First-principles data

At the PET-MAD, harmonic, at constant volume, on a structure that the potential relaxed and DFT didn't level, BaZnTi2N4 (P2_13) shows a harmonic heat capacity at 298 K by a learned potential of 152.8 J/(mol K).

At the a learned potential, harmonic, at constant volume, on a structure that the potential relaxed and DFT didn't level, Na5Be2BF12 (I41/acd) (element: Na) shows a harmonic heat capacity at 298 K by a learned potential of 382 J/(mol K).

At the PET-MAD, harmonic, at constant volume, on a structure that the potential relaxed and DFT didn't level, ScWCu2C (C2/m) shows a harmonic heat capacity at 298 K by a learned potential of 107.0 J/(mol K).

At the a learned potential, harmonic, at constant volume, without any electrons' part, on a structure that the potential relaxed and DFT didn't level, ScNb(PO4)2(SO4) (Cc) shows a harmonic heat capacity at 298 K by a learned potential of 269 J/(mol K).

At the a learned potential, harmonic, at constant volume, without any electrons' part, on a structure that the potential relaxed and DFT didn't level, SrLa2ZnO5 (P21/c) shows a harmonic heat capacity at 298 K by a learned potential of 189.9 J/(mol K).

At the PET-OMat, harmonic, at constant volume, on a structure that the potential relaxed and DFT didn't level, BiNi2TiO6 (R3) shows a harmonic heat capacity at 298 K by a learned potential of 199 J/(mol K).

According to PET-MAD, harmonic, at constant volume, on a structure that the potential relaxed and DFT didn't, AuGaHfO3 (P2_1/c) has a harmonic heat capacity at 298 K by a learned potential of 120.0 J/(mol K).

At the a learned potential, harmonic, at constant volume, without any electrons' part, on a structure that the potential relaxed and DFT didn't level, CoPdAs4 (P2/m) shows a harmonic heat capacity at 298 K by a learned potential of 138.0 J/(mol K).